Simulation summary

Compound & Space group & Method & B$_{0}$ [GPa] \\
\hline
monoclinic V$_{5}$Te$_{8}$ & C2/m, no. 12 & r²SCAN & 49 \\